Simulation summary

PbS (Pnma) by HSE06 hybrid DFT → calculated least direct gap 1.75 eV, calculated band gap with spin-orbit coupling 1.32 eV; vs observed: PbS (Fm-3m): band gap 0.41 eV (bulk); PbS (rocksalt, Fm-3m): smallest direct gap 0.41 eV (300 K)
Li<sub>2</sub>Mg<sub>2</sub>Se<sub>3</sub> (R-3m) by HSE06+D3 → calculated least direct gap 3.96 eV, density 3.97 g/cm³, energy above competing phases 16 meV/atom
Ca<sub>3</sub>Ga<sub>2</sub>N<sub>4</sub> (C2/c) by HSE06 hybrid DFT → calculated least direct gap 3.18 eV
RbSc(SO4)2 (P-3) by DFT (PBE) → calculated least direct gap 4.59 eV
Ta<sub>2</sub>SiO<sub>7</sub> (C2) by HSE06 hybrid DFT → calculated least direct gap 5.24 eV
LiYAuTl (F-43m) by DFT (PBEsol) → calculated least direct gap 1.05 eV
cubic SrTiO<sub>3</sub> (Pm-3m) by r²SCAN+U → calculated least direct gap 2.82 eV; vs observed: smallest direct gap 3.74 eV (photoelectrolysis quantum efficiency)
CsHF2 (Pmn21) by HSE06 hybrid DFT → calculated least direct gap 8.50 eV
LiCrF<sub>4</sub> (Cmmm) by HSE06 hybrid DFT → calculated least direct gap 5.31 eV, density 3.41 g/cm³
TlLaTe<sub>4</sub> (P4/nbm) by HSE06 hybrid DFT → calculated least direct gap 1.69 eV
KLuZnS3 (Cmcm) by HSE06+D3 → calculated least direct gap 3.74 eV, density 4.61 g/cm³
NaAlH<sub>4</sub> (P-6) by HSE06 hybrid DFT → calculated least direct gap 4.58 eV